Q: What does DFT-r2SCAN give for Ni₅Zn₂B₂ in Cmce, no. 64?
A: The E_above_hull is 48 meV per atom, the cohesive energy is 4.52 eV/atom, the total DOS at the Fermi energy is 0.37 per eV per atom, the bare Sommerfeld coefficient is 7.83 mJ/(mol K²) and the mass density is 8.12 g cm⁻³.

Q: What does DFT-r2SCAN give for Ti₂PtCu in I4/mmm, no. 139?
A: The E_above_hull is 74 meV per atom, the cohesive energy is 5.27 eV/atom, the total DOS at the Fermi energy is 0.88 per eV per atom, the bare Sommerfeld coefficient is 8.32 mJ/(mol K²), the mass density is 9.94 g cm⁻³ and the ΔE_f with SOC is -0.538 eV/atom.

Q: What does r2SCAN+rVV10 give for La₅YP₆ in C2/m, no. 12?
A: The E_above_hull is 15 meV per atom, the cohesive energy is 5.71 eV/atom, the total DOS at the Fermi energy is 0.02 per eV per atom, the bare Sommerfeld coefficient is 0.7 mJ/(mol K²) and the mass density is 4.99 g cm⁻³.

Q: What does DFT-r2SCAN give for Sr₃MnN₃ in P6₃/m, no. 176?
A: The E_above_hull is 0.0 meV per atom, the cohesive energy is 4.17 eV/atom, the total DOS at the Fermi energy is 0.45 per eV per atom, the bare Sommerfeld coefficient is 7.49 mJ/(mol K²) and the mass density is 4.49 g cm⁻³.

Q: What does DFT-r2SCAN give for YZnAl2 in Cmcm?
A: The E_above_hull is 43 meV per atom, the cohesive energy is 3.66 eV/atom, the total DOS at the Fermi energy is 0.33 per eV per atom, the bare Sommerfeld coefficient is 3.08 mJ/(mol K²) and the mass density is 4.48 g cm⁻³.

Task: estimate the DFT-r2SCAN result for Mg₃MnPd₁₂ in P4/mmm, no. 123.
Answer: E_above_hull 8 meV per atom, cohesive energy 4.03 eV/atom, total DOS at the Fermi energy 0.91 per eV per atom, bare Sommerfeld coefficient 34.2 mJ/(mol K²) and mass density 9.66 g cm⁻³

Task: estimate the DFT-r2SCAN result for Mn₃Ga₂Al in Cmmm, no. 65.
Answer: E_above_hull 0.0 meV per atom, cohesive energy 3.43 eV/atom, total DOS at the Fermi energy 0.34 per eV per atom, bare Sommerfeld coefficient 4.74 mJ/(mol K²) and mass density 6.54 g cm⁻³

Q: What does DFT-r2SCAN give for Ti3Mn3GeSi2 in P-62m?
A: The E_above_hull is 26 meV per atom, the cohesive energy is 4.73 eV/atom, the total DOS at the Fermi energy is 0.41 per eV per atom, the bare Sommerfeld coefficient is 8.73 mJ/(mol K²) and the mass density is 5.49 g cm⁻³.